- ordered ZnTe0.25Se0.75 (R3m, rhombohedral): r²SCAN and r²SCAN+rVV10 (remark: signs depend on the cell's orientation) lattice contribution to the linear electro-optic coefficient r33 0.00 pm/V, lattice contribution to the linear electro-optic coefficient r22 -0.15 pm/V, lattice contribution to the linear electro-optic coefficient r13 0.11 pm/V, lattice contribution to the linear electro-optic coefficient r51 0.09 pm/V
- AlAs (aluminum arsenide): r2SCAN (remark: signs depend on the cell's orientation) lattice contribution to the linear electro-optic coefficient r41 0.60 pm/V
- BaAu2SnSe3S (P1, triclinic): r²SCAN and r²SCAN+rVV10 (remark: signs depend on the cell's orientation) lattice contribution to the linear electro-optic coefficient r11 -3.09 pm/V, lattice contribution to the linear electro-optic coefficient r13 -1.81 pm/V, lattice contribution to the linear electro-optic coefficient r22 -1.10 pm/V, lattice contribution to the linear electro-optic coefficient r43 1.30 pm/V, lattice contribution to the linear electro-optic coefficient r32 0.95 pm/V, lattice contribution to the linear electro-optic coefficient r31 1.06 pm/V
- CsClO3 (R3m): r2SCAN (remark: signs depend on the cell's orientation) lattice contribution to the linear electro-optic coefficient r51 1.44 pm/V, lattice contribution to the linear electro-optic coefficient r13 1.31 pm/V, lattice contribution to the linear electro-optic coefficient r22 -0.98 pm/V, lattice contribution to the linear electro-optic coefficient r33 -0.12 pm/V